| compound | functional | remark | vibrational entropy S$_{vib}$ at 300 K [k_B per atom] | zero-point vibrational energy (ZPVE) [meV per atom] |
|---|---|---|---|---|
| amorphous Ge39Ba37Si24 oxide | r2SCAN+rVV10 | a learned potential made the glass | 2.66 | 74.0 |
| amorphous C43H29N15Si13 at 1.940 g/cm³ | r2SCAN+rVV10 | a learned potential made the glass | 0.953 | 185 |
| glassy Al$_{0.75}$La$_{0.25}$O$_{1.5}$ | r2SCAN+rVV10 | a learned potential made the glass | 2.01 | 81.1 |
| glassy Si–C (67 at.% Si and 33 at.% C, density 2.376 g/cm³) | r2SCAN+rVV10 | a learned potential made the glass | 1.74 | 82.4 |
| glassy Si–B (89 at.% Si and 11 at.% B, density 2.267 g/cm³) | r2SCAN+rVV10 | a learned potential made the glass | 2.42 | 61.7 |
| amorphous C95H5 at 3.254 g/cm³ | r2SCAN+rVV10 | a learned potential made the glass; the glass is under strong stress | 0.376 | 185 |
| melt-quenched amorphous W$_{0.45}$Ta$_{0.23}$B$_{0.32}$ | r2SCAN | a learned potential made the glass | 3.34 | 50.4 |
| amorphous Si71Ba19P10 oxide | r2SCAN+rVV10 | a learned potential made the glass | 2.03 | 96.3 |